{"compound": "YGaO₃", "space_group": "Imma", "method": "r2SCAN", "cell volume (20 atoms) [Å³]": 221.5}
{"compound": "calcium copper ruthenate (CaCu₃Ru₄O₁₂)", "space_group": "Im-3", "method": "PBE", "unit cell volume (40 atoms) [Å³]": 416.0}
{"compound": "Ca₄Ni₄Al", "space_group": "C2/m", "method": "PBEsol", "unit cell volume (18 atoms) [Å³]": 357.1}
{"compound": "austenitic Ni₂MnGa", "method": "vdW-DF-cx", "cell volume (16 atoms) [Å³]": 188.3}
{"compound": "WReCo₂B₂", "space_group": "Pmn2₁", "method": "r2SCAN", "unit-cell volume [Å³]": 119.0, "number of formula units Z": 2, "volume per atom [Å³]": 9.920}
{"compound": "ZrTiNiSi₃", "space_group": "Amm2", "method": "PET-OMat-S (machine-learned potential)", "unit cell volume (Z = 2) [Å³]": 181.8, "volume per atom [Å³]": 15.15}
{"compound": "NiIr₂Sn₆", "space_group": "Immm", "method": "r2SCAN", "cell volume V (18 atoms) [Å³]": 377.8, "volume per atom [Å³]": 20.99}
{"compound": "ZrPtZnIn", "space_group": "Imm2", "method": "HSEsol", "unit-cell volume (Z = 2) [Å³]": 139.4, "volume per atom [Å³]": 17.43}
{"compound": "Mg₂Rh₄GaSi", "space_group": "P4/mmm", "method": "MACE-MPA-0 (machine-learned potential)", "unit cell volume (8 atoms) [Å³]": 111.8}
{"compound": "Ge₃Si", "space_group": "R3m", "method": "PBE", "unit cell volume (hexagonal axes) [Å³]": 275.9, "number of formula units Z": 3, "volume per atom [Å³]": 22.99}
{"compound": "wurtzite indium antimonide", "method": "PET-OMat-S (machine-learned potential)", "unit cell volume (Z = 2) [Å³]": 146.1}
{"compound": "orthorhombic calcium titanate", "space_group": "Pnma", "method": "BEEF-vdW", "volume of the conventional unit cell [Å³]": 231.1, "number of formula units Z": 4}